A15 Cr3Si: theory against experiment

Density: calculated: DFT-PBE 6.65 g/cm³; DFT (r2SCAN) 6.799 g/cm³; DFT-PBEsol 6.87 g/cm³ | lab: 6430 kg/m³, or 6.43 g/cm³ (A15); 6.4 g/cm³
Band gap: calculated: DFT-PBE 0.00 eV; r2SCAN0 0.00 eV; MS1 0.00 eV; DFT (r2SCAN) 0.00 eV; mBEEF 0.00 eV; GW (G0W0@PBE) 0.00 eV; LDA (VWN) 0.00 eV; r2SCANh 0.00 eV; PBE0 0.63 eV; hybrid DFT (HSE06) 0.00 eV; DFT-PBEsol 0.00 eV; RPBE 0.00 eV; DFT (LDA) 0.00 eV; rVV10 0.00 eV | lab: 0 eV (A15, metallic, no gap)
Heat capacity at 300 K: calculated: PET-OMAD-S (machine-learned potential) 85.2 J/(K mol Cr3Si); DFT-PBEsol 86.56 J/(K mol Cr3Si) | lab: 19.3 cal/(mol K) (heat capacity, 298 K); 90.16 J/(mol K) (heat capacity, 298.15 K); 90.4 J/(mol K) (heat capacity, 298 K)